Computed values

FeGeO2 (Cm) / r2SCAN+rVV10 / hole effective mass mh* harmonically averaged over directions: 2.200 m_e / maximum spin magnetic moment on a single atom: 3.507 μB
YRhTiO5 (P4/nmm) / r2SCAN / mass density: 5.44 g/cm³ / energy relative to the most stable decomposition products: 308 meV/atom / crystal binding energy relative to isolated atoms: 6.04 eV per atom / Fermi-level density of states: 0.26 per eV per atom